## RuCoNiSi6 (space group P3m1)
MACE-MPA-0 (machine-learned potential) results
cell volume: 124.4 Å³
number of atoms in the cell: 9

## rhombohedral WRu<sub>3</sub>Ge<sub>4</sub> (space group R3)
optB88-vdW results
cell volume (hexagonal axes): 363.3 Å³
number of formula units Z: 3
volume per atom: 15.14 Å³

## trigonal PdPtNiTe<sub>6</sub> (space group P312)
BEEF-vdW results
cell volume: 231.5 Å³
number of formula units Z: 1

## monoclinic K<sub>5</sub>Cu<sub>3</sub>Br<sub>9</sub> (space group Cm)
r2SCAN+rVV10 results
cell volume: 998.6 Å³
number of formula units Z: 2